Computed values

According to DFT (r2SCAN), Hf2AlSn in P21/m has a B0 of 114 GPa.
At the HSE06 + SOC level, InAlSe2 in C2/c shows an intrinsic Seebeck coefficient along the direction of highest electrical conductivity at 300 K of -698 μV K⁻¹, an intrinsic Seebeck coefficient along the direction of highest electrical conductivity at 600 K of -406 μV K⁻¹, an intrinsic Seebeck coefficient along the direction of highest electrical conductivity at 900 K of -315 μV K⁻¹, a Seebeck coefficient α without doping (second most conductive axis, T = 300 K) of 165 μV K⁻¹, a Seebeck coefficient α without doping (second most conductive axis, T = 600 K) of 135 μV K⁻¹ and a Seebeck coefficient α without doping (second most conductive axis, T = 900 K) of 125 μV K⁻¹.
According to DFT (r2SCAN), Sc2Cu3Ga4 in Cmce has a scandium 3d density of states at the Fermi energy per eV per scandium atom of 1.19, a copper 3d density of states at the Fermi energy per eV per copper atom of 0.13, a gallium 4s density of states at the Fermi energy per eV per gallium atom of 0.045 and a gallium 4p density of states at the Fermi energy per eV per gallium atom of 0.38.
At the DFT (r2SCAN) level, K4PoO4 in P-1 shows a calculated SOC-corrected minimum direct gap of 2.27 eV.
According to r2SCAN+rVV10, BaCuAgSb2 in P4/nmm (remark: metallic, and in good metals electrons carry most of the heat) has a B/G ratio of 2.24, a speed of sound (longitudinal) of 3.71 km s⁻¹, a vt of 1.96 km s⁻¹, a Debye velocity of 2.19 km s⁻¹, a Debye temp. of 224 K and a minimum lattice contribution to the thermal conductivity of 0.50 W/(m·K).
At the r2SCAN+U level, Na2CaNiF6 in P2_1/c shows a formation energy per atom of -3.13 eV per atom.
According to DFT (r2SCAN), MnIn4SnS8 (10-11) in R3m (In termination above Sn) has a WF of 4.24 eV.
According to r2SCAN+rVV10, Rb3KCe2Se6 in C2/m has a cerium 4f band centre (filled states only, valence band top at zero) of -0.70 eV, a number of electrons in occupied 4p states per Se atom of 4.8 and a selenium 4p band centre (filled states only, valence band top at zero) of -1.22 eV.
According to DFT (r2SCAN), OsSbSe in P2_1/c (calculated at 600 K) has a lattice thermal conductivity along the a axis within a single 100 nm grain of 6.5 W/(m·K), a b-axis κph within one 100 nm crystallite of 5.8 W/(m·K) and a κL ∥ c (within one 100 nm grain) of 6.3 W/(m·K).
At the DFT (r2SCAN) level, LaNiIrSnP in P4/nmm shows a number of electrons in occupied 5d states per La atom of 2.4, a centre of gravity of the occupied La 5d states with respect to the Fermi energy of -3.02 eV, a number of electrons in occupied 4f states per La atom of 0.2, a centre of gravity of the occupied La 4f states with respect to the Fermi energy of -2.11 eV, a number of electrons in occupied 3d states per Ni atom of 8.9 and a centre of gravity of the occupied Ni 3d states with respect to the Fermi energy of -2.07 eV.
According to DFT (r2SCAN), KSr2Y2ZrSb2S2Cl in P4/nmm has an average volume per atom of 28.2 Å3/atom.
At the DFT (r2SCAN) level, the iridium 4f core state in AuCd-type MoIr (reference: iridium, in space group 225) shows a BE relative to EF of 60.32 eV, a ΔBE of -0.48 eV, a core-level shift in the initial-state approximation of -0.64 eV and a final-state contribution to the core-level shift of 0.16 eV.
According to r2SCAN with HSE06 band edges, a copper antisite on the yttrium site in YCuSe2 in C2/m (Δμ at the growth limit of lowest defect ΔHf) (remark: further charges may be stable) has an E_form at the VBM (q = -1) of 1.69 eV and an E_form at the VBM (q = -2) of 2.38 eV.
According to r2SCAN+rVV10, AgCd2GaSe2S2 in Cm has a B0 of 52 GPa.
At the r2SCAN+rVV10 level, a ThTe(111)/rhombohedral Al2O3(0001) stack shows a shortest distance across the interface of 2.40 Å.
According to DFT (r2SCAN), HfZrO4 in I4_1md has a zz component of the Hf electric-field-gradient tensor in its principal axis system of 15.4 ×10²¹ V/m², an EFG asymmetry parameter η at the Hf site of 0.04, a Hf quadrupolar coupling constant CQ (absolute value) of 1253 MHz, a highest ν_NQR(Hf) of 268 MHz, a zz component of the Zr electric-field-gradient tensor in its principal axis system of 6.01 ×10²¹ V/m² and an EFG asymmetry parameter η at the Zr site of 0.02.